{"compound": "melt-quenched amorphous Si0.73C0.27 (density 2.516 g/cm³)", "method": "r2SCAN with HSE06's shift", "remark": "a learned potential made the glass; this method failed a lab check: refractive index", "n(633 nm)": 3.835}